DFT results

With r2SCAN, we obtain for SrAgRu2O8 [C2/m] a cell volume V (24 atoms) of 394.8 Å³ and a volume per atom of 16.45 Å³.

With HSE06, we obtain for α-cristobalite SiO2 [P41212] a volume of the conventional unit cell (12 atoms) of 181.8 Å³.

Calculations on La2GaTe [Cmcm, #63] with LDA yield a unit-cell volume of 475.1 Å³ and a number of atoms in the cell of 16.

Calculations on LiCu3 [I4/mmm, #139] with r2SCAN yield a unit cell volume of 92.48 Å³, a number of formula units Z of 2 and a volume per atom of 11.56 Å³.

With SevenNet-l3i5 (machine-learned potential), we obtain for Ge3N4 [I-43d] a cell volume V (28 atoms) of 324.7 Å³.

Calculations on LiBiTi2O6 [Pmm2] with PBE yield a cell volume of 137.6 Å³ and a number of formula units Z of 1.

Calculations on Mg5Pd6Sn [P2/m] with r2SCAN+rVV10 yield a unit cell volume (12 atoms) of 190.5 Å³ and a volume per atom of 15.88 Å³.

With HSE12s, we obtain for ScIn3C3 [P63/mmc] a cell volume V of 213.4 Å³, a number of atoms in the cell of 14 and a volume per atom of 15.24 Å³.

With GFN1-xTB (tight binding), we obtain for hcp Pd [P6_3/mmc, #194] a cell volume V of 31.75 Å³ and a number of atoms in the cell of 2.

Calculations on Ga2AlAs3 [I-4m2, #119] with r2SCAN yield a volume of the unit cell (12 atoms) of 275.0 Å³.

Calculations on Ta5W4Ru [P4/mmm, #123] with PBEsol yield a unit cell volume (Z = 1) of 163.2 Å³.

Calculations on PbZn4SeTe4 [I4/mmm, #139] with r2SCAN yield a conventional cell volume (Z = 2) of 495.7 Å³.

Calculations on Co2NiPt [Imma, #74] with r2SCAN yield a conventional cell volume (Z = 4) of 193.4 Å³ and a volume per atom of 12.09 Å³.

With PBEsol, we obtain for YRuSi [P4/nmm] a volume of the unit cell (6 atoms) of 112.4 Å³ and a volume per atom of 18.73 Å³.

Calculations on TiCrIr2 [I4/mmm, #139] with PBEsol yield a cell volume V (8 atoms) of 111.0 Å³.

Calculations on Sn8Ge15ReO48 [P1, #1] with r2SCAN yield a cell volume (Z = 1) of 960.5 Å³.

Calculations on KNi4P3 [P4/mmm, #123] with r2SCAN yield a conventional cell volume of 125.9 Å³ and a number of atoms in the cell of 8.

With LDA, we obtain for AlInMnNi [P4/mmm, #123] a unit cell volume of 107.1 Å³ and a number of formula units Z of 2.

With LDA, we obtain for Fe2Pt3 [R-3m, #166] a conventional cell volume (hexagonal axes) of 201.6 Å³ and a number of formula units Z of 3.

With SevenNet-0 (machine-learned potential), we obtain for ordered AlP0.5As0.5 [P3m1, #156] a cell volume (12 atoms) of 265.2 Å³.

Calculations on MgTaIr2 [P4/mmm, #123] with HSE06 yield a unit cell volume of 62.49 Å³, a number of formula units Z of 1 and a volume per atom of 15.62 Å³.

Calculations on Hf2Al [I4/mmm, #139] with r2SCAN yield a unit cell volume (Z = 2) of 120.5 Å³.

With MACE-MPA-0+D3(BJ) (machine-learned potential), we obtain for PtSn2S5Se [P3m1, #156] a unit cell volume of 195.0 Å³ and a number of atoms in the cell of 9.

Calculations on NdBC [I4mm, #107] with PET-OMat-S (machine-learned potential) yield a unit cell volume (Z = 2) of 104.0 Å³.

Calculations on NaLaLi2Cl6 [R3] with r2SCAN0+SOC yield a volume of the conventional unit cell (hexagonal axes, 30 atoms) of 713.3 Å³.

With HSE06, we obtain for Ag2InBSe4 [I-4, #82] a unit cell volume of 376.5 Å³, a number of atoms in the cell of 16 and a volume per atom of 23.53 Å³.

With r2SCAN+rVV10, we obtain for PaSeBr2 [P2_1/m, #11] a unit cell volume of 274.6 Å³ and a number of formula units Z of 2.

Calculations on ZrFeSi [P4/nmm, #129] with r2SCAN yield a conventional cell volume of 93.78 Å³ and a number of atoms in the cell of 6.

Calculations on PBrCl3 [P2_1, #4] with r2SCAN+D4 yield a volume of the unit cell (Z = 4) of 595.8 Å³.

With MACE-MPA-0 (machine-learned potential), we obtain for AgIn [P3m1, #156] a unit-cell volume of 173.0 Å³ and a number of atoms in the cell of 8.

With AM05, we obtain for ordered Ge0.25Si0.75O2 [P3m1, #156] a unit cell volume of 220.9 Å³ and a number of atoms in the cell of 12.

With PBEsol+D3, we obtain for Hg3Cd3SeTe5 [P3m1, #156] a volume of the conventional unit cell of 380.4 Å³, a number of formula units Z of 1 and a volume per atom of 31.70 Å³.